Cd2MnI5Cl (Cm), +3% uniaxial strain along [100], other dimensions held
functional: LDA+U
maximum spin magnetic moment on a single atom: 4.556 Bohr magnetons

Ba3CrO9Ta2 (#164), +2% [0001] uniaxial strain
functional: MN12-SX
maximum spin magnetic moment on a single atom: 2.807 Bohr magnetons

HfMoO6Zr (#1)
functional: SCAN+rVV10
maximum spin magnetic moment on a single atom: 1.729 Bohr magnetons

F6MoSr (#12), +1.5% equibiaxial strain in (100)
functional: r2SCAN
remark: doubtful: it relaxed to a cell whose proportions differ from the given one's by over 8%
maximum spin magnetic moment on a single atom: 1.240 Bohr magnetons
E_strained − E_unstrained: 2.403 meV atom⁻¹
average in-plane normal stress (+ tensile, − compressive): 1.749 GPa

CsRbNiBr5 (Imm2)
functional: WC
maximum spin magnetic moment on a single atom: 0.688 Bohr magnetons

CrIO6Tl (#5), 120° spiral magnetic order
functional: Hartree-Fock
maximum spin magnetic moment on a single atom: 2.182 Bohr magnetons

AgCr2S4 (#227), parallel spin configuration
functional: r2SCAN
maximum spin magnetic moment on a single atom: 2.773 Bohr magnetons

CrO2Sr (#123)
functional: SCAN
maximum spin magnetic moment on a single atom: 3.091 Bohr magnetons